Calculated properties

Within r2SCAN, Hf8Sn (I4/mmm) is found to have a unit cell volume of 398.0 Å³ and a number of formula units Z of 2.
Within r2SCAN, BaCrO8P2 (C2/m) is found to have a unit cell volume (24 atoms) of 317.3 Å³.
Within PBE, NbO8Ti3 (C2/m) is found to have a unit cell volume of 265.0 Å³ and a number of formula units Z of 2.
Li2B4O7 (I41cd) was studied in PBEsol, where its unit cell volume (104 atoms) equals 946.4 Å³.
C6NbSi5 (P3m1) was studied in r2SCAN+rVV10, where its unit cell volume equals 131.4 Å³ and its number of formula units Z equals 1.
Within vdW-DF-cx, HgLiS (I4/mmm) is found to have a unit cell volume of 365.2 Å³ and a number of atoms in the cell of 12.
Within PET-OMAD-S (machine-learned potential), ZrAuIn (F-43m) is found to have a unit cell volume (12 atoms) of 264.6 Å³.
Within PBEsol, BaBi2Si (Cmcm) is found to have a unit cell volume (Z = 4) of 477.9 Å³.
Within r2SCAN+rVV10, BCaCo (P4/nmm) is found to have a unit cell volume of 101.5 Å³ and a number of formula units Z of 2.
Within PBEsol, IrTa (Pnma) is found to have a unit cell volume (8 atoms) of 127.1 Å³.
Within PBEsol, Ca8CuNi3 (Pm) is found to have a unit cell volume of 336.4 Å³, a number of atoms in the cell of 12 and a volume per atom of 28.03 Å³.
As4K4Sr2Ti (Cc) was studied in r2SCAN+rVV10, where its unit cell volume (44 atoms) equals 1392 Å³.